Within r²SCAN, TiMnAs (Pnma) is found to have an electric field gradient V_zz at Ti of -1.66 ×10²¹ V/m², an EFG asymmetry parameter η at the Ti site of 0.17, a magnitude of the Ti quadrupole coupling constant of 9.90 MHz, a highest nuclear quadrupole resonance frequency of titanium of 2.12 MHz, an electric field gradient V_zz at Mn of 2.14 ×10²¹ V/m² and an EFG asymmetry parameter η at the Mn site of 0.73. Within r²SCAN, Ca2AlNbO6 (I4/m) is found to have an electric field gradient V_zz at Ca of -3.17 ×10²¹ V/m², an EFG asymmetry parameter η at the Ca site of 0.00, a magnitude of the Ca quadrupole coupling constant of 3.13 MHz, a highest nuclear quadrupole resonance frequency of calcium of 0.671 MHz, an electric field gradient V_zz at Al of -0.065 ×10²¹ V/m² and an EFG asymmetry parameter η at the Al site of 0.00.